First-principles data

- Sc2GeAs [Cmcm, orthorhombic]: r2SCAN electronic DOS at the Fermi energy 0.32 per eV per atom
- RhPdP [P4/nmm, tetragonal]: r2SCAN electronic DOS at the Fermi energy 0.17 per eV per atom
- SrAu4Ge2 [C2/m]: r2SCAN electronic DOS at the Fermi energy 0.20 per eV per atom
- Pd5Au6Sn [Immm, orthorhombic]: r2SCAN electronic DOS at the Fermi energy 0.36 per eV per atom
- SrNi6Ge4 [P-6m2]: r2SCAN electronic DOS at the Fermi energy 0.49 per eV per atom
- ZrPdAgIn [F-43m, cubic]: r2SCAN electronic DOS at the Fermi energy 0.37 per eV per atom
- Rh2FeSn [Fm-3m, cubic]: r2SCAN electronic DOS at the Fermi energy 0.52 per eV per atom
- V5Mn [C2/m]: r2SCAN electronic DOS at the Fermi energy 1.02 per eV per atom
- Y6Sb3AsS2 [C2/m]: r2SCAN+rVV10 electronic DOS at the Fermi energy 0.29 per eV per atom
- BaMgZn2Ge2 [P-3m1, trigonal]: r2SCAN electronic DOS at the Fermi energy 0.16 per eV per atom
- Ni2RhPd [Pmmm]: r2SCAN electronic DOS at the Fermi energy 0.93 per eV per atom
- Ca2ScS3 [P-3m1, trigonal]: r2SCAN electronic DOS at the Fermi energy 0.28 per eV per atom